DFT results

Q: What does r2SCAN, for the best-conducting or the mean polarisation give for NaW$_2$O$_2$Br$_6$ in Immm?
A: The photon energy at which the interband ε$_2$ reaches 1 for the best-conducting or the mean polarization is 1.81 eV and the lowest plasmon energy (best-conducting or mean polarization) is 1.24 eV.

Task: estimate the r2SCAN+rVV10, for the best-conducting or the mean polarisation result for SrInN in P4/nmm.
Answer: photon energy at which the interband ε$_2$ reaches 1 for the best-conducting or the mean polarization 0.42 eV

Q: What does r2SCAN, for the best-conducting or the mean polarisation give for HfCu$_4$Be in R3m?
A: The photon energy at which the interband ε$_2$ reaches 1 for the best-conducting or the mean polarization is 0.49 eV and the lowest plasmon energy (best-conducting or mean polarization) is 16.73 eV.

Q: What does r2SCAN+rVV10, for the best-conducting or the mean polarisation give for NaTh$_2$Se$_6$ in Pmm2?
A: The photon energy at which the interband ε$_2$ reaches 1 for the best-conducting or the mean polarization is 1.46 eV.

Q: What does r2SCAN, for the best-conducting or the mean polarisation give for NaCa$_3$F$_6$ in R$\bar{3}$m?
A: The photon energy at which the interband ε$_2$ reaches 1 for the best-conducting or the mean polarization is 10.08 eV and the lowest plasmon energy (best-conducting or mean polarization) is 1.86 eV.